Simulation summary

Calculations on YAuS2 in P63/mmc with r2SCAN yield an a-axis lattice thermal conductivity at 300 K (r2SCAN, phonon BTE) of 3.95 W m-1 K-1, a lattice thermal conductivity along the b axis at 300 K (BTE, r2SCAN) of 3.95 W m-1 K-1, a c-axis lattice thermal conductivity at 300 K from the Boltzmann transport equation with r2SCAN of 4.87 W m-1 K-1, a phonon mean free path at 50% cumulative lattice thermal conductivity at 300 K (BTE, r2SCAN) of 33.8 nm, an average LTC at 300 K excluding isotope scattering, from r2SCAN Boltzmann transport calculations of 4.27 W m-1 K-1 and a fractional four-phonon contribution to the inverse lifetime of heat-carrying phonons at 300 K from Boltzmann transport theory at the r2SCAN level of 15.2 %. With r2SCAN, we obtain for BaCo2B2 in I4/mmm a mean Bader basin volume V_Bader of Ba of 25.1 Å3, a mean Bader basin volume V_Bader of Co of 12.2 Å3 and a mean Bader basin volume V_Bader of B of 12.5 Å3. With r2SCAN, we obtain for V3GaC in Cmcm a first moment of the normalized vanadium partial phonon density of states of 251 cm-1, a first moment of the normalized gallium partial phonon density of states of 198 cm-1 and a first moment of the normalized carbon partial phonon density of states of 633 cm-1. Calculations on La5NSe4 in I4/mmm with r2SCAN+rVV10 yield an imaginary part of the interband dielectric function at 3 eV of 2.2 and an imaginary part of the interband dielectric function at 5 eV of 7.6. Calculations on MgIn2(BO3)2 in P-1 (at 300 K) with r2SCAN yield a phonon thermal conductivity of 4.2 W m-1 K-1, a κL (isotopically pure) of 4.2 W m-1 K-1, a lattice thermal conductivity at a grain size of 100 nm of 3.1 W m-1 K-1, a lattice thermal diffusivity αL of 1.8 mm²/s, a CV of 2.34 MJ/(m³ K) and an anharmonic phonon line width in % of frequency (heat-capacity-weighted average) of 2.6. Calculations on Ru2TaSn in I4/mmm with r2SCAN yield a tin 5p occupation number per atom of 2.7 and a normalized first moment of the occupied Sn 5p projected density of states about EF of -5.03 eV. Calculations on Na2CaP4O12 in P4/nbm with r2SCAN yield a calculated electronic band gap of 6.3 eV. With LDA, we obtain for SnGe5 in Imm2 (+4.5% biaxial strain in the (010) plane, other dimensions held) a lowest optical-branch frequency at the BZ center (negative for an imaginary mode) of 68.32 cm-1. Calculations on the point defect Fe(Al) in amorphous Al0.4O0.6 with HSE06 (remark: this method failed its lab check; a learned potential made the glass; often metastable) yield a standard deviation of the (-1/-2) charge transition level above the VBM across sites of 0.17 eV. With r2SCAN+SOC, we obtain for BaCrWO6 in C2 a net spin magnetization of 0.18 T. Calculations on La2AuAl6Si4 in R-3m with r2SCAN yield an unscreened Drude ħω_p of 3.76 eV, a minimum unscreened plasma energy over polarizations of 1.59 eV, a ħω of the lowest plasmon of 14.49 eV, a solar absorptance of an opaque sample of 51 %, a visible transmittance T_vis at a film thickness of 10 nm of 25 % and a width of the photon-energy range with hyperbolic dispersion of 0.17 eV. Calculations on SrAu2Si in Cmcm with r2SCAN yield an E_form of -0.5 eV per atom. With r2SCAN+rVV10 with HSE06 band edges, we obtain for the C2/c Ba2ZnO3 (001)/P63/mmc CuAlO2 (10-10) heterointerface a valence-band edge of Ba2ZnO3 above that of CuAlO2 of -0.74 eV and a conduction-band edge of Ba2ZnO3 above that of CuAlO2 of 0.22 eV. With r2SCAN+rVV10, we obtain for amorphous C0.7Si0.23H0.07 (2.629 g/cc) (remark: a learned potential made the glass; this method failed its lab check; its conductivities tend to be low) a thermal conductivity at 100 K from Allen-Feldman theory of 0.404 W m-1 K-1, a thermal conductivity at 150 K from Allen-Feldman theory of 0.658 W m-1 K-1, a thermal conductivity at 200 K from Allen-Feldman theory of 0.862 W m-1 K-1, a thermal conductivity at 250 K from Allen-Feldman theory of 1.02 W m-1 K-1, a thermal conductivity at 400 K from Allen-Feldman theory of 1.30 W m-1 K-1 and a thermal conductivity at 500 K from Allen-Feldman theory of 1.40 W m-1 K-1. With r2SCAN+rVV10, we obtain for Ag4Ge2Te5 in R-3m an electric field gradient Vzz at Ge of 0.38 ×10²¹ V/m², a Ge quadrupolar asymmetry parameter ηQ of 0.00, a magnitude of CQ(Ge) of 1.79 MHz and a highest-frequency Ge NQR line of 0.299 MHz. With PET-OMAD-S (machine-learned potential), we obtain for Ni5CuGa4 in P4/mmm (-2.4% biaxial strain in the (001) plane) a mean atomic volume of 12 Å³ per atom. Calculations on Ag2Au6Sb in C2/m with r2SCAN yield an electric field gradient Vzz at Sb of -10.3 ×10²¹ V/m², a Sb quadrupolar asymmetry parameter ηQ of 0.19, a magnitude of CQ(Sb) of 136 MHz and a highest-frequency Sb NQR line of 40.4 MHz. With r2SCAN+rVV10, we obtain for K2PmTbSe4 in P2/m (remark: 4f levels left out) a formation energy relative to the convex hull of 2 meV atom⁻¹ and a density of 4.94 g/cm^3. Calculations on TaWMoP3 in Cm with PBEsol yield an E_form of -0.8 eV per atom. Calculations on Pt5Si4(11-3) in P21/m with LDA yield a vacuum work function of 5.2 eV. Calculations on V on Hf's site in amorphous HfO2 (mean over sites) with HSE06 (remark: this method missed its lab check; a learned potential made the glass) yield a vertical transition level (+1 → 0) relative to the valence band maximum of 2.94 eV, a vertical charge transition level below the CBM, charge +1 to 0 of 2.67 eV, a vertical transition level (0 → +1) relative to the valence band maximum of 0.68 eV, a vertical charge transition level below the CBM, charge 0 to +1 of 4.93 eV, a vertical transition level (0 → -1) relative to the valence band maximum of 4.16 eV and a vertical charge transition level below the CBM, charge 0 to -1 of 1.46 eV. Calculations on K3PaO4 in Cmmm with r2SCAN yield a formation energy relative to the convex hull of 27 meV atom⁻¹, a cohesion energy of 5.20 eV per atom, a density of 4.71 g/cm^3 and an E_form (SOC) of -2.675 eV per atom. Calculations on electrons in RhBi2 in P21/c with r2SCAN+SOC (remark: The undoped crystal's own electrons and holes change the coefficient by 10 μV/K or more up to 10²⁰ per cm³ at 300 K, up to 10²⁰ at 600 K and up to 10²¹ at 900 K, and the second set's often at heavier doping and lower temperature too. Those values, of which some even have their sign reversed, hang on the overlap, and on giving electrons and holes the same relaxation time. HSE06 gives these bands no gap) yield a thermoelectric power (TEP) at 900 K with doping of 1e+18 per cubic centimetre of -13 μV K⁻¹, a thermoelectric power (TEP) at 900 K with doping of 1e+19 per cubic centimetre of -14 μV K⁻¹, a thermoelectric power (TEP) at 900 K with doping of 1e+20 per cubic centimetre of -26 μV K⁻¹ and a thermoelectric power (TEP) at 900 K with doping of 1e+21 per cubic centimetre of -84 μV K⁻¹. With HSE06, we obtain for Y3PtZn2 in P-3m1 a density of states N(E) averaged over approximately EF ± 0.4 eV of 0.469 states/eV per atom. Calculations on Hg vacancy in Ag2HgGeTe2S2 in C2 (in the growth that favours it most) with r2SCAN+rVV10 with HSE06 band edges yield a formation energy in the 0 charge state with the Fermi level at the valence band maximum of 0.94 eV, a formation energy in the -1 charge state with the Fermi level at the valence band maximum of 1.73 eV and a formation energy in the -2 charge state with the Fermi level at the valence band maximum of 2.09 eV. Calculations on R-3m PtCoO2 (0001)/F-43m GaP (111)A, lattice match 2 with r2SCAN+rVV10 (remark: this method failed a lab check: work of separation) yield a work per unit area to separate the interface into two free surfaces of 3.71 J/m2. Calculations on Ba(BF4)3(10-10) in P63/m (terminated by a half layer of F, with a half layer of F and B beneath) with r2SCAN (remark: The work function lies outside the usual range, so it may be wrong) yield a vacuum work function of 10.0 eV. Calculations on EuCu2Sn2 in C2/m with r2SCAN yield a total DOS at the Fermi energy calculated with SOC of 0.81 per eV per atom. Calculations on Mo2Si3C5 in R3m (-0.5% uniaxial strain along [0001]) with PBEsol yield a lowest optical-branch frequency at the BZ center (negative for an imaginary mode) of 70.17 cm-1. Calculations on AcBiPa2O8 in Pmmm with r2SCAN yield an actinium 5f occupation number per atom of 0.5, an Ac 5f-band center vs. VBM (occupied states) of -2.40 eV, a protactinium 6d occupation number per atom of 1.5, a Pa 6d-band center vs. VBM (occupied states) of -3.75 eV, a protactinium 5f occupation number per atom of 1.4 and a Pa 5f-band center vs. VBM (occupied states) of -2.19 eV. With r2SCAN, we obtain for EuZn2 in Imma a shear modulus of 18.5 GPa, a Young's modulus of 49.1 GPa, a transverse contraction ratio of 0.33, a density of 7.25 g/cm^3, an inverse volume compressibility of 47.0 GPa and a universal anisotropy factor AU of 0.93. Calculations on Ba2MnTiO6 in R-3m with r2SCAN+U yield a phonon free energy Fph(50 K) of 61 meV atom⁻¹, a phonon free energy Fph(100 K) of 59 meV atom⁻¹, a phonon free energy Fph(200 K) of 49 meV atom⁻¹, a phonon free energy Fph(298 K) of 31 meV atom⁻¹, a phonon free energy Fph(600 K) of -61 meV atom⁻¹ and a phonon free energy Fph(1000 K) of -239 meV atom⁻¹.